Calculations on Cu₅S₃ [R-3m] with DFT (PBEsol) yield a calculated energy gap of 0.00 eV. With HSE06 hybrid DFT, we obtain for Mn₄ZnS₈ [R-3m] a calculated energy gap of 0.00 eV. Calculations on TiP-type MoC (under 4 GPa pressure) with HSE06 hybrid DFT yield a calculated energy gap of 0.00 eV. When MoC (phase not stated) at ambient pressure is measured, the band gap is 0 eV (a metal, no gap). Calculations on Mn₃SbTe₃ [P6₃/m] with HSE06 hybrid DFT yield a calculated energy gap of 0.00 eV. Calculations on BaPd3Ga2 [P6/mmm] with HSE06 hybrid DFT yield a calculated energy gap of 0.00 eV. With PBEsol+D3(BJ), we obtain for C₅₀H₅₆F₄N₄O₂ [P-1] a calculated energy gap of 0.38 eV. With GW (G0W0 from r2SCAN), we obtain for RbTlO2 [R-3m] a calculated energy gap of 2.14 eV. Calculations on AuPdV₂S₄ [P-3m1] with MGGAC yield a calculated energy gap of 0.00 eV. With vdW-DF-C09, we obtain for RuAl3 [Pmmn] a calculated energy gap of 0.00 eV. Calculations on ZnMgO₂ [I4₁/amd] with HSE06 hybrid DFT yield a calculated energy gap of 3.70 eV. As measured, Mg0.5Zn0.5O (alloy) has a band gap of 4.5 eV (film, metastable solid solution). With BEEF-vdW, we obtain for NiMo₂ [I4/mcm] a calculated energy gap of 0.00 eV. Calculations on MgCdTeS [P3m1] with HSE06 hybrid DFT yield a calculated energy gap of 1.67 eV.